Computed values

C2H4CdN8O2 (P-1), self-trapped hole polaron; r2SCAN+rVV10; trapping energy: 0.39 eV; level above valence band: 1.06 eV; distortion energy: 0.67 eV
AgCd2AlO4 (I-42m), self-trapped electron; r²SCAN (remark: no self-trapped carrier was found); trapping energy: 0.00 eV
bismuth oxyiodate (BiO(IO3)) (Pca2_1), self-trapped hole polaron; r2SCAN+rVV10; trapping energy: 0.35 eV; level above valence band: 0.95 eV; distortion energy: 0.60 eV; hopping barrier: 0.08 eV
Ag2CdSiSe3S (Cm), self-trapped hole polaron; r2SCAN+rVV10 (remark: no self-trapped carrier was found); trapping energy: 0.00 eV
Ge4SeS3 (P-1), self-trapped electron; r2SCAN+rVV10 (remark: no self-trapped carrier was found); trapping energy: 0.00 eV
Al7BN8 (Cm), self-trapped hole polaron; r²SCAN (remark: no self-trapped carrier was found); trapping energy: 0.00 eV
IrSbTe (P2_13), self-trapped hole polaron; r²SCAN (remark: no self-trapped carrier was found); trapping energy: 0.00 eV
Cu3VTe3S (R3m), self-trapped hole; r²SCAN (remark: no self-trapped carrier was found); trapping energy: 0.00 eV
ordered Mg0.75Zn0.25Te (P-43m), self-trapped hole polaron; r2SCAN+rVV10 (remark: no self-trapped carrier was found); trapping energy: 0.00 eV
RbPt2S3 (R-3m), small electron polaron; r²SCAN (remark: no self-trapped carrier was found); trapping energy: 0.00 eV
ordered Cd0.75Zn0.25S (P-43m), self-trapped hole polaron; r²SCAN (remark: no self-trapped carrier was found); trapping energy: 0.00 eV
indium monotelluride (InTe) (R-3m), small electron polaron; r2SCAN+rVV10 (remark: no self-trapped carrier was found); trapping energy: 0.00 eV
Ag2HgSnTe3S (Cm), self-trapped hole; r2SCAN+rVV10 (remark: no self-trapped carrier was found); trapping energy: 0.00 eV
SrSnF6 (Fm-3m), small electron polaron; r²SCAN; trapping energy: 1.11 eV; level below conduction band: 3.05 eV; distortion energy: 1.94 eV
spinel zinc indate (Fd-3m), small electron polaron; r²SCAN (remark: no self-trapped carrier was found); trapping energy: 0.00 eV
barium orthotitanate (Ba2TiO4) (P2_1/c), self-trapped hole polaron; r²SCAN; trapping energy: 0.72 eV; level above valence band: 2.04 eV; distortion energy: 1.32 eV